Computed values

r²SCAN predicts that TlFeS2 (Cc) has a calculated density of 5.44 g/cm3 and a cohesive energy of 3.72 eV per atom. As measured, TlFeS2 (raguinite) has a density of 6.4 g/cm³ (measured specific gravity).